Computed values

r²SCAN+rVV10 gives YInSe3 in P3m1 (at 300 K) a median mean free path of heat-carrying phonons of 41 nm, a thermal-conductivity-weighted median phonon group velocity of 1.7 km s⁻¹ and a τ_median of heat-conducting phonons of 22 ps.
r²SCAN+U predicts that Ba2NiFe10Sn2O22 in P-3m1 (T = 300 K) has a median mean free path of heat-carrying phonons of 49 nm, a thermal-conductivity-weighted median phonon group velocity of 2.9 km s⁻¹ and a τ_median of heat-conducting phonons of 13 ps.
r²SCAN+rVV10 gives Ac2GeCl2 in P-3m1 (T = 600 K) a median mean free path of heat-carrying phonons of 20 nm, a thermal-conductivity-weighted median phonon group velocity of 1.9 km s⁻¹ and a τ_median of heat-conducting phonons of 9.4 ps.
r²SCAN+rVV10 predicts that ordered Sr0.5Ca0.5Te0.5Se0.5 in R3m (T = 600 K) has a median mean free path of heat-carrying phonons of 12 nm, a thermal-conductivity-weighted median phonon group velocity of 2.0 km s⁻¹ and a τ_median of heat-conducting phonons of 5.9 ps.
DFT (r2SCAN) gives GaNbO4 in C2/m (at 300 K) a median mean free path of heat-carrying phonons of 47 nm, a thermal-conductivity-weighted median phonon group velocity of 3.3 km s⁻¹ and a τ_median of heat-conducting phonons of 12 ps.
r²SCAN+U gives NaDyNiWO6 in P2_1 (T = 300 K) a median mean free path of heat-carrying phonons of 55 nm, a thermal-conductivity-weighted median phonon group velocity of 2.8 km s⁻¹ and a τ_median of heat-conducting phonons of 17 ps.
r²SCAN+rVV10 gives Al2SiTe in I-42d (T = 600 K) a median mean free path of heat-carrying phonons of 87 nm, a thermal-conductivity-weighted median phonon group velocity of 2.6 km s⁻¹ and a τ_median of heat-conducting phonons of 33 ps.
r²SCAN+U gives V2MoF8 in C2/m (T = 600 K) a median mean free path of heat-carrying phonons of 10 nm, a thermal-conductivity-weighted median phonon group velocity of 2.6 km s⁻¹ and a τ_median of heat-conducting phonons of 3.8 ps.
DFT (r2SCAN) gives LiInSiO4 in Pnma (at 300 K) a median mean free path of heat-carrying phonons of 24 nm, a thermal-conductivity-weighted median phonon group velocity of 3.4 km s⁻¹ and a τ_median of heat-conducting phonons of 7.6 ps.
DFT (r2SCAN) predicts that MgGeB2O6 in C2/c (T = 300 K) has a median mean free path of heat-carrying phonons of 84 nm, a thermal-conductivity-weighted median phonon group velocity of 5.0 km s⁻¹ and a τ_median of heat-conducting phonons of 16 ps.
DFT (r2SCAN) gives IrPS in P213 (at 600 K) a median mean free path of heat-carrying phonons of 110 nm, a thermal-conductivity-weighted median phonon group velocity of 3.4 km s⁻¹ and a τ_median of heat-conducting phonons of 29 ps.
DFT (r2SCAN) gives NaTlO2 in R-3m (T = 300 K) a median mean free path of heat-carrying phonons of 20 nm, a thermal-conductivity-weighted median phonon group velocity of 2.4 km s⁻¹ and a τ_median of heat-conducting phonons of 7.0 ps.